First-principles data

[DFT-PBEsol] Au2Sb (P63/mmc), (11-20) surface, 10.4 Å film: specific surface energy = 0.9 J/m^2
[r2SCAN+rVV10] C6H8GdNO9S (P-1): V_zz at the N nucleus = -3.60 ×10²¹ V/m², η of the EFG at N = 0.59, magnitude of C_Q(N) = 1.78 MHz, highest nuclear quadrupole resonance frequency of nitrogen = 1.59 MHz, V_zz at the Gd nucleus = -5.56 ×10²¹ V/m², η of the EFG at Gd = 0.74